Simulation summary

TmAgSn intermetallic (P63mc) was studied in HSE, where its intrinsic electron or hole concentration at 300 K equals 4.6e+20 cm⁻³, its intrinsic electron or hole concentration at 600 K equals 4.8e+20 cm⁻³ and its intrinsic electron or hole concentration at 900 K equals 5.1e+20 cm⁻³.
Within HSE06 with spin–orbit coupling, marcasite-type osmium ditelluride is found to have an intrinsic electron or hole concentration at 600 K of 1.6e+15 cm⁻³ and an intrinsic electron or hole concentration at 900 K of 1.1e+17 cm⁻³.
Ag2CdSnSe4 (I-42m) was studied in r2SCAN with spin–orbit coupling (remark: The undoped crystal's own electrons and holes change the coefficient by 10 μV/K or more up to 10¹⁸ per cm³ at 300 K, up to 10¹⁹ at 600 K and up to 10²⁰ at 900 K, and the second set's often at heavier doping and lower temperature too. Those values, of which some even have their sign reversed, hang on the gap, and on giving electrons and holes the same relaxation time. r2SCAN usually makes a gap too narrow. HSE06 gives these bands a gap of 0.65 eV), where its intrinsic electron or hole concentration at 300 K equals 1.5e+17 cm⁻³, its intrinsic electron or hole concentration at 600 K equals 2e+18 cm⁻³ and its intrinsic electron or hole concentration at 900 K equals 7.3e+18 cm⁻³.
the magnesium arsenide MgAs2 (I4122) was studied in r2SCAN with spin–orbit coupling, where its intrinsic electron or hole concentration at 600 K equals 1.6e+14 cm⁻³ and its intrinsic electron or hole concentration at 900 K equals 1.8e+16 cm⁻³.
Within r2SCAN with spin–orbit coupling, zirconium diarsenide (Pnma) (remark: The undoped crystal's own electrons and holes change the coefficient by 10 μV/K or more up to 10²⁰ per cm³ at 300 K, up to 10²¹ at 600 K and up to 10²¹ at 900 K, and the second set's often at heavier doping and lower temperature too. Those values, of which some even have their sign reversed, hang on the overlap, and on giving electrons and holes the same relaxation time. r2SCAN can close a real gap. HSE06 gives these bands no gap) is found to have an intrinsic electron or hole concentration at 300 K of 3.2e+20 cm⁻³, an intrinsic electron or hole concentration at 600 K of 3.8e+20 cm⁻³ and an intrinsic electron or hole concentration at 900 K of 4.7e+20 cm⁻³.
Within r2SCAN with spin–orbit coupling, the yttrium rhodium tin silicide Y3Rh9Sn3Si2 (P-62m) (remark: The undoped crystal's own electrons and holes change the coefficient by 10 μV/K or more up to 10²¹ per cm³ at 300 K, up to 10²¹ at 600 K and up to 10²¹ at 900 K, and the second set's often at heavier doping and lower temperature too. Those values, of which some even have their sign reversed, hang on the overlap, and on giving electrons and holes the same relaxation time. HSE06 gives these bands no gap) is found to have an intrinsic electron or hole concentration at 300 K of 4.1e+21 cm⁻³, an intrinsic electron or hole concentration at 600 K of 4.1e+21 cm⁻³ and an intrinsic electron or hole concentration at 900 K of 4.1e+21 cm⁻³.
Within r2SCAN with spin–orbit coupling, CuAlTe2 (Pm) (remark: The undoped crystal's own electrons and holes change the coefficient by 10 μV/K or more up to 10¹⁸ per cm³ at 900 K, and the second set's often at heavier doping and lower temperature too. Those values hang on the gap, and on giving electrons and holes the same relaxation time. r2SCAN usually makes a gap too narrow. HSE06 gives these bands a gap of 1.30 eV) is found to have an intrinsic electron or hole concentration at 600 K of 3.9e+15 cm⁻³ and an intrinsic electron or hole concentration at 900 K of 1.9e+17 cm⁻³.
Within HSE06 with spin–orbit coupling, Ba2SiP2 (P21/c) is found to have an intrinsic electron or hole concentration at 600 K of 2.2e+16 cm⁻³ and an intrinsic electron or hole concentration at 900 K of 6.6e+17 cm⁻³.